[r2SCAN+U] VMoO5 in Cm: constant-volume heat capacity at 50 K = 15.4 J/(mol K), constant-volume heat capacity at 100 K = 49.0 J/(mol K), constant-volume heat capacity at 200 K = 99.4 J/(mol K), constant-volume heat capacity at 298 K = 126.7 J/(mol K), constant-volume heat capacity at 600 K = 158.2 J/(mol K), constant-volume heat capacity at 1000 K = 168.0 J/(mol K)
[r2SCAN+U] CdCo(AsO4)(OH) in Pnma: constant-volume heat capacity at 50 K = 34.2 J/(mol K), constant-volume heat capacity at 100 K = 73.8 J/(mol K), constant-volume heat capacity at 200 K = 126.0 J/(mol K), constant-volume heat capacity at 298 K = 156.6 J/(mol K), constant-volume heat capacity at 600 K = 195.3 J/(mol K), constant-volume heat capacity at 1000 K = 209.7 J/(mol K)
[r2SCAN+U] ordered Mg0.5Zn0.5V2O5 in Amm2: constant-volume heat capacity at 50 K = 20.0 J/(mol K), constant-volume heat capacity at 100 K = 56.8 J/(mol K), constant-volume heat capacity at 200 K = 113.6 J/(mol K), constant-volume heat capacity at 298 K = 145.6 J/(mol K), constant-volume heat capacity at 600 K = 181.6 J/(mol K), constant-volume heat capacity at 1000 K = 192.0 J/(mol K)
[r2SCAN+rVV10] La3MgAlSe7 in P63: constant-volume heat capacity at 50 K = 109 J/(mol K), constant-volume heat capacity at 100 K = 206 J/(mol K), constant-volume heat capacity at 200 K = 266 J/(mol K), constant-volume heat capacity at 298 K = 283 J/(mol K), constant-volume heat capacity at 600 K = 295 J/(mol K), constant-volume heat capacity at 1000 K = 298 J/(mol K)
[r2SCAN+U] Ba2La2CoTe2O12 in R-3: constant-volume heat capacity at 50 K = 80 J/(mol K), constant-volume heat capacity at 100 K = 180 J/(mol K), constant-volume heat capacity at 200 K = 310 J/(mol K), constant-volume heat capacity at 298 K = 376 J/(mol K), constant-volume heat capacity at 600 K = 445 J/(mol K), constant-volume heat capacity at 1000 K = 462 J/(mol K)
[r2SCAN+rVV10] NaSn(C2O4)F·H2O in P-1: constant-volume heat capacity at 50 K = 44 J/(mol K), constant-volume heat capacity at 100 K = 97 J/(mol K), constant-volume heat capacity at 200 K = 155 J/(mol K), constant-volume heat capacity at 298 K = 187 J/(mol K), constant-volume heat capacity at 600 K = 238 J/(mol K), constant-volume heat capacity at 1000 K = 264 J/(mol K)
[r2SCAN meta-GGA] TlAlSiO4 in Pnma: constant-volume heat capacity at 50 K = 36.4 J/(mol K), constant-volume heat capacity at 100 K = 60.2 J/(mol K), constant-volume heat capacity at 200 K = 96.6 J/(mol K), constant-volume heat capacity at 298 K = 119.7 J/(mol K), constant-volume heat capacity at 600 K = 153.3 J/(mol K), constant-volume heat capacity at 1000 K = 165.9 J/(mol K)
[r2SCAN meta-GGA] Mg2Cr3VS8 in R-3m: constant-volume heat capacity at 50 K = 42 J/(mol K), constant-volume heat capacity at 100 K = 143 J/(mol K), constant-volume heat capacity at 200 K = 265 J/(mol K), constant-volume heat capacity at 298 K = 307 J/(mol K), constant-volume heat capacity at 600 K = 337 J/(mol K), constant-volume heat capacity at 1000 K = 344 J/(mol K)
[r2SCAN meta-GGA] LaYZn2As2O2 in P4mm: constant-volume heat capacity at 50 K = 53.6 J/(mol K), constant-volume heat capacity at 100 K = 112.8 J/(mol K), constant-volume heat capacity at 200 K = 162.4 J/(mol K), constant-volume heat capacity at 298 K = 180.0 J/(mol K), constant-volume heat capacity at 600 K = 194.4 J/(mol K), constant-volume heat capacity at 1000 K = 197.6 J/(mol K)
[r2SCAN+U] CrSnMoO6 in P4_2nm: constant-volume heat capacity at 50 K = 13.5 J/(mol K), constant-volume heat capacity at 100 K = 52.2 J/(mol K), constant-volume heat capacity at 200 K = 122.4 J/(mol K), constant-volume heat capacity at 298 K = 162.9 J/(mol K), constant-volume heat capacity at 600 K = 205.2 J/(mol K), constant-volume heat capacity at 1000 K = 216.9 J/(mol K)
[r2SCAN+U] GdMnGe2O7 in Cmme: constant-volume heat capacity at 50 K = 26 J/(mol K), constant-volume heat capacity at 100 K = 79 J/(mol K), constant-volume heat capacity at 200 K = 156 J/(mol K), constant-volume heat capacity at 298 K = 201 J/(mol K), constant-volume heat capacity at 600 K = 251 J/(mol K), constant-volume heat capacity at 1000 K = 265 J/(mol K)
[r2SCAN meta-GGA] Be2SiO4 in R-3: constant-volume heat capacity at 50 K = 2.8 J/(mol K), constant-volume heat capacity at 100 K = 18.2 J/(mol K), constant-volume heat capacity at 200 K = 59.5 J/(mol K), constant-volume heat capacity at 298 K = 94.5 J/(mol K), constant-volume heat capacity at 600 K = 144.9 J/(mol K), constant-volume heat capacity at 1000 K = 162.4 J/(mol K) [observed: heat capacity = 94.08 J/(mol K) (294.1 K)]
[r2SCAN meta-GGA] D022 VPd3 in I4/mmm: constant-volume heat capacity at 50 K = 29.2 J/(mol K), constant-volume heat capacity at 100 K = 66.8 J/(mol K), constant-volume heat capacity at 200 K = 89.6 J/(mol K), constant-volume heat capacity at 298 K = 94.8 J/(mol K), constant-volume heat capacity at 600 K = 98.4 J/(mol K), constant-volume heat capacity at 1000 K = 99.2 J/(mol K)
[r2SCAN meta-GGA] Ni2HfGa in Fm-3m: constant-volume heat capacity at 50 K = 32.4 J/(mol K), constant-volume heat capacity at 100 K = 69.6 J/(mol K), constant-volume heat capacity at 200 K = 90.4 J/(mol K), constant-volume heat capacity at 298 K = 95.6 J/(mol K), constant-volume heat capacity at 600 K = 98.8 J/(mol K), constant-volume heat capacity at 1000 K = 99.2 J/(mol K)
[r2SCAN meta-GGA] AgSiF5 in C2/c: constant-volume heat capacity at 50 K = 35.7 J/(mol K), constant-volume heat capacity at 100 K = 65.8 J/(mol K), constant-volume heat capacity at 200 K = 108.5 J/(mol K), constant-volume heat capacity at 298 K = 133.7 J/(mol K), constant-volume heat capacity at 600 K = 161.0 J/(mol K), constant-volume heat capacity at 1000 K = 169.4 J/(mol K)
[r2SCAN meta-GGA] LiYSiO4 in P2_1/c: constant-volume heat capacity at 50 K = 11.2 J/(mol K), constant-volume heat capacity at 100 K = 40.6 J/(mol K), constant-volume heat capacity at 200 K = 91.0 J/(mol K), constant-volume heat capacity at 298 K = 120.4 J/(mol K), constant-volume heat capacity at 600 K = 155.4 J/(mol K), constant-volume heat capacity at 1000 K = 167.3 J/(mol K)
[r2SCAN meta-GGA] Ti2ZnC MAX phase: constant-volume heat capacity at 50 K = 16.8 J/(mol K), constant-volume heat capacity at 100 K = 39.2 J/(mol K), constant-volume heat capacity at 200 K = 66.8 J/(mol K), constant-volume heat capacity at 298 K = 80.4 J/(mol K), constant-volume heat capacity at 600 K = 93.6 J/(mol K), constant-volume heat capacity at 1000 K = 97.6 J/(mol K)
[r2SCAN meta-GGA] InIrSe3 in C2/m: constant-volume heat capacity at 50 K = 39.5 J/(mol K), constant-volume heat capacity at 100 K = 82.5 J/(mol K), constant-volume heat capacity at 200 K = 111.0 J/(mol K), constant-volume heat capacity at 298 K = 118.0 J/(mol K), constant-volume heat capacity at 600 K = 123.0 J/(mol K), constant-volume heat capacity at 1000 K = 124.0 J/(mol K)
[r2SCAN meta-GGA] post-perovskite magnesium metagermanate (MgGeO3) in Cmcm: constant-volume heat capacity at 50 K = 8.0 J/(mol K), constant-volume heat capacity at 100 K = 27.0 J/(mol K), constant-volume heat capacity at 200 K = 66.5 J/(mol K), constant-volume heat capacity at 298 K = 89.5 J/(mol K), constant-volume heat capacity at 600 K = 114.0 J/(mol K), constant-volume heat capacity at 1000 K = 120.5 J/(mol K)
[r2SCAN meta-GGA] beta-HfB2O5: constant-volume heat capacity at 50 K = 8.8 J/(mol K), constant-volume heat capacity at 100 K = 30.4 J/(mol K), constant-volume heat capacity at 200 K = 73.6 J/(mol K), constant-volume heat capacity at 298 K = 108.8 J/(mol K), constant-volume heat capacity at 600 K = 164.0 J/(mol K), constant-volume heat capacity at 1000 K = 184.8 J/(mol K)
[r2SCAN meta-GGA] MoPt2-type VPt2: constant-volume heat capacity at 50 K = 22.8 J/(mol K), constant-volume heat capacity at 100 K = 50.1 J/(mol K), constant-volume heat capacity at 200 K = 66.9 J/(mol K), constant-volume heat capacity at 298 K = 71.1 J/(mol K), constant-volume heat capacity at 600 K = 73.8 J/(mol K), constant-volume heat capacity at 1000 K = 74.4 J/(mol K)
[r2SCAN meta-GGA] RbCr3S3 in P6_3/m: constant-volume heat capacity at 50 K = 42.7 J/(mol K), constant-volume heat capacity at 100 K = 94.5 J/(mol K), constant-volume heat capacity at 200 K = 143.5 J/(mol K), constant-volume heat capacity at 298 K = 158.9 J/(mol K), constant-volume heat capacity at 600 K = 170.8 J/(mol K), constant-volume heat capacity at 1000 K = 172.9 J/(mol K)
[r2SCAN+U] La2NiO4 in P42/ncm: constant-volume heat capacity at 50 K = 30.8 J/(mol K), constant-volume heat capacity at 100 K = 75.6 J/(mol K), constant-volume heat capacity at 200 K = 126.0 J/(mol K), constant-volume heat capacity at 298 K = 147.7 J/(mol K), constant-volume heat capacity at 600 K = 166.6 J/(mol K), constant-volume heat capacity at 1000 K = 171.5 J/(mol K)
[r2SCAN+rVV10] C6H4Cl2N2NiS in Pmma: constant-volume heat capacity at 50 K = 40 J/(mol K), constant-volume heat capacity at 100 K = 91 J/(mol K), constant-volume heat capacity at 200 K = 150 J/(mol K), constant-volume heat capacity at 298 K = 194 J/(mol K), constant-volume heat capacity at 600 K = 285 J/(mol K), constant-volume heat capacity at 1000 K = 336 J/(mol K)